Calculated properties

PET-OMAD-S (machine-learned potential) run on cadmium silicon diphosphide (space group I4̄2d, tetragonal), at 2 GPa finished: atomic volume = 20.4 Å^3/atom
r²SCAN+rVV10 run on Tl4Y3NpSe8 (space group R-3m) finished: atomic volume = 28.9 Å^3/atom
DFT-r2SCAN run on NaLiCd₂Cl₆ (space group R3, rhombohedral) finished: atomic volume = 23.1 Å^3/atom
DFT-r2SCAN run on YMgPt (space group Pnma, orthorhombic) finished: atomic volume = 21.2 Å^3/atom
DFT-PBEsol run on InScN₂ (space group P3̄m1, trigonal), P-3m1 order with 50% unlike pairs finished: atomic volume = 13.9 Å^3/atom
DFT-r2SCAN run on Co5Al (space group C2/m) finished: atomic volume = 11.3 Å^3/atom
DFT-r2SCAN run on Ti₄Cr₉ (space group R3̄m, rhombohedral) finished: atomic volume = 13.2 Å^3/atom
DFT-r2SCAN run on Mg₁₀Ti₄TaCO₉N₅ (space group P3m1, trigonal) finished: atomic volume = 9.5 Å^3/atom